DFT results

Calculations on tetragonal Mg3AuAg2 in P4/mmm, tetragonal with GGA-PBEsol yield a density of states within about 0.2 eV of the Fermi level of 0.290 states/eV per atom, a shear modulus (Hill average) of 35.35 GPa, a Young's modulus (Hill average) of 92.24 GPa, an elastic constant C11 of 100.3 GPa, an elastic constant C12 of 61.77 GPa and an elastic constant C13 of 71.63 GPa.

With r²SCAN, we obtain for melt-quenched amorphous Y0.76Al0.16Si0.08O1.54 (remark: a learned potential made the glass) a static dielectric constant of 15.322.

Calculations on Pmn21 Ag3PS4(100) on Imm2 SrSi6N8(100) with r²SCAN+rVV10 yield a work of separation of 0.91 J/m², a shortest distance across of 2.11 Å and an interface dipole of -0.52 eV.

Calculations on monoclinic Ag2CdSnSTe3 in Cm, monoclinic with vdW-DF2 yield a lowest optical phonon at the zone centre (negative if imaginary) of 23.13 cm⁻¹.